DFT-PBEsol predicts that Mn4AlIn3 (space group I4/mmm) (remark: another spin order may be lower) has a net moment per formula unit of 10.56 μB.
DFT-r2SCAN predicts that tetragonal Co2KAs2 (space group I4/mmm) has a net magnetic moment of 0.00 μB/formula unit.
DFT-PBEsol predicts that monoclinic Ru6PtCoSi8 (space group Pm) has a magnetic moment of 0.48 μB per formula unit.
DFT-r2SCAN predicts that orthorhombic SnCoGe (space group Cmce) has a total spin moment of 0.00 μB/formula unit.
DFT-r2SCAN predicts that B-site ordered inverse spinel nickel ferrite (space group P4_122) has a net magnetisation per formula unit of 2.00 μB.
DFT-r2SCAN gives Ti2Os3Al (space group P-3m1) a total spin moment per formula unit of 0.00 μB.
r²SCAN+rVV10 gives tetragonal Tl3KF4 (space group P4/nmm) a net magnetisation per formula unit of 0.00 μB.
DFT-r2SCAN gives orthorhombic Sn5Pt3La2 (space group Ibam) a net magnetisation per formula unit of 0.00 μB.
OFR2 gives L10 PtNi a net magnetisation per formula unit of 1.1 μB.
DFT-r2SCAN gives orthorhombic InLa3Se6 (space group P2_12_12) a net moment of 0.00 μB/formula unit.
DFT-PBEsol predicts that Co7Ge (space group Fm-3m) has a magnetic moment per formula unit of 9.44 μB.
r²SCAN+U predicts that monoclinic Co2IO6 (space group P2/m) has a net magnetic moment of 0.00 μB per formula unit.
vdW-DF3-opt2 gives rhombohedral Sn3Sb2Te2 (space group R-3m) a net moment per formula unit of 0.00 μB.
DFT-PBEsol gives monoclinic iron digermanide (space group C2/m) a total spin moment per formula unit of 0.36 μB.
DFT-PBE predicts that rhombohedral SmCsTe2 (space group R-3m) (remark: 4f moments left out) has a magnetic moment per formula unit of 0.00 μB.
r²SCAN+rVV10 predicts that KSrCaYTe4 (space group Imma) has a magnetic moment per formula unit of 0.00 μB.
PBE+D3(BJ) gives CdCl2-type NiI2 (space group R-3m) (remark: not the ground state) a net magnetisation per formula unit of 2.00 μB.
DFT-r2SCAN predicts that tetragonal Co4Mn2Y3 (space group I4_1/amd) has a net magnetic moment of 9.78 μB per formula unit.
PBE+U predicts that orthorhombic Co6GdGe6 (space group Cmcm) (remark: another spin order may be lower) has a magnetic moment of 7.27 μB per formula unit.
DFT-r2SCAN predicts that tetragonal AlOs5Ti4 (space group P4/mmm) has a magnetic moment of 0.00 μB/formula unit.
DFT-r2SCAN gives BaTi4N4 (space group Cmmm) (remark: the magnetic order is undecided) a magnetic moment of 0.4 μB per formula unit.
DFT-r2SCAN predicts that La6In11NbO28 (space group C2) has a total magnetic moment of 0.00 μB per formula unit.
DFT-r2SCAN gives rhombohedral Pd2MgLu (space group R-3m) a magnetic moment per formula unit of 0.00 μB.
r²SCAN+rVV10 gives Cs2KTlF6 (space group Fm-3m) a net magnetisation per formula unit of 0.00 μB.